First-principles data

| compound | space group | case | functional | remark | result |
|---|---|---|---|---|---|
| NaBa4CuO4(CO3)2 | I-42m | - | r2SCAN | - | E above hull 0.0 meV atom⁻¹; cohesive energy (E_coh) 5.45 eV/atom; mass per unit volume 5.20 g/cc |
| intermetallic DyRhIn | No. 189 | - | r2SCAN | - | spectral reflectance R(λ) at 450 nm 53 %; spectral reflectance R(λ) at 550 nm 47 %; spectral reflectance R(λ) at 633 nm 46 %; spectral reflectance R(λ) at 650 nm 48 % |
| SrSeO4 | I41/a | - | r2SCAN shifted to the HSE06 gap | - | direct absorption onset at α = 1 μm⁻¹ 6.05 eV; computed excess of the optical onset over the energy gap 0.18 eV; direct absorption onset at α = 10 μm⁻¹ 6.83 eV; direct absorption coefficient at 589 nm 0.00 per μm; limiting efficiency of a 0.5-micrometre-thick solar cell based on the direct absorption spectrum 0.0 % |
| Ag2BeGeS4 | No. 82 | - | r2SCAN | signs depend on the cell's orientation | linear electrooptic coefficient r41 (electronic only) -2.06 pm/V; linear electrooptic coefficient r63 (electronic only) -1.94 pm/V; linear electrooptic coefficient r13 (electronic only) -1.75 pm/V; linear electrooptic coefficient r51 (electronic only) -1.85 pm/V |
| Co4GaGe3 | R3 | - | r2SCAN | - | minimum Co–Ge interatomic distance 2.35 Å; minimum Co–Ga interatomic distance 2.41 Å |
| SmFeCo | Imma | - | r2SCAN | - | bulk modulus B 99 GPa |
| magnesium niobium oxide (MgNb3O8) | No. 8 | (40-1) slab, outermost layer 0.5 O (out of 2 O), subsurface O, from the bulk band edges | r2SCAN | - | surface EA 4.17 eV |
| barium manganese cobalt phosphide (BaMnCoP2) | No. 119 | - | r2SCAN | - | mean atomic volume 19.2 Å³ per atom |
| Sc2Si4O11 | No. 2 | under an applied pressure of 6 GPa | DD-RSH-CAM | - | computed E_gap 8.30 eV |
| intermetallic Fe4Zn | No. 87 | - | r2SCAN | - | average net Bader charge per Fe atom 0.04 e; average net Bader charge per Zn atom -0.15 e |
| KNd2NbO6 | C2/m | at 300 K | r2SCAN | - | intragranular κ_lat along the a axis (grain size 100 nm) 2.9 W/mK; grain-interior phonon thermal conductivity parallel to b at 100 nm grain size 3.5 W/mK; κL ∥ c (within one 100 nm grain) 2.4 W/mK |
| MgPd(110) on As2Se3(010) | - | - | r2SCAN+rVV10 with HSE06 band edges | this method failed a lab check: a barrier's change between two metals on one substrate | electron barrier height 1.19 eV; hole barrier height 0.771 eV |
| RbNa2SbBr6 | No. 146 | - | r2SCAN+rVV10 shifted to the HSE06 gap | - | refractive index for 589 nm light polarised normal to the c axis 2.04; refractive index nc at 589 nm 2.03 |
| C4H10CdN6OS2 | No. 13 | - | r2SCAN+rVV10 | - | E above hull 152 meV atom⁻¹; cohesive energy (E_coh) 4.13 eV/atom; mass per unit volume 2.07 g/cc |
| potassium rhodium fluoride (KRhF6) | No. 148 | (10-10) in-plane biaxial strain of -1% | r2SCAN | - | mean atomic volume 13.9 Å³ per atom |
| strontium zinc arsenide (Sr2Zn2As3) | No. 12 | - | HSE06 + SOC | - | thermopower S (undoped, best-conducting direction, 600 K) 50 μV K⁻¹; thermopower S (undoped, best-conducting direction, 900 K) 64 μV K⁻¹; zero-doping Seebeck coefficient at 600 K in the second most conductive principal direction -208 μV K⁻¹; zero-doping Seebeck coefficient at 900 K in the second most conductive principal direction -89 μV K⁻¹; undoped Seebeck coefficient along the third-best conducting direction at 600 K -462 μV K⁻¹; undoped Seebeck coefficient along the third-best conducting direction at 900 K -305 μV K⁻¹ |
| GaAlO3 | Pna21 | Al vacancy, site 4a at 0.19 0.16 0.41 | r2SCAN with HSE06 band edges | - | ZPL energy for electron capture by the -2 charge state 2.16 eV; relaxation energy for electron capture in charge state -2 1.42 eV; mean phonon energy of the q → q − 1 electron-capture transition with q = -2 68 meV; lower limit of the Huang-Rhys parameter for electron capture at q = -2 20.9; classical barrier height Eb for radiationless electron capture at defect charge -2 0.10 eV |
| Al4N3Sb | P3m1 | at 3 GPa | HSE06 | - | lowest q = 0 optical phonon frequency ν_opt (minus sign if imaginary) 24.03 cm-1 |
| yttrium aluminum germanide (Y3Al3Ge2) | No. 63 | - | r2SCAN | - | yttrium 4d occupation number per atom 2.2; yttrium 4d band centre (filled states only, Fermi level at zero) -2.09 eV; aluminum 3p occupation number per atom 2.2; aluminum 3p band centre (filled states only, Fermi level at zero) -3.09 eV; germanium 4s occupation number per atom 1.2; germanium 4s band centre (filled states only, Fermi level at zero) -9.54 eV |
| intermetallic V5Ru3 | No. 65 | - | r2SCAN | - | ε′(633 nm) 5.2; imaginary permittivity ε″ at 633 nm 34 |
| rhodium palladium indium boride (Rh2PdInB) | No. 123 | - | r2SCAN | - | DOS at EF 0.098 per eV per atom |
| intermetallic Mn5Rh | No. 38 | - | WC | - | electronic density of states near the Fermi level (within about 0.2 eV) 1.218 states/eV per atom |
| intermetallic ReFeNi2 | No. 123 | - | r2SCAN | - | mass per unit volume 12.68 g/cc; cohesive energy (E_coh) 5.22 eV/atom; density of states at the Fermi level 1.109 per eV per atom |
| Ca2N2I | No. 15 | - | r2SCAN | - | formation energy per atom -1.10 eV/atom |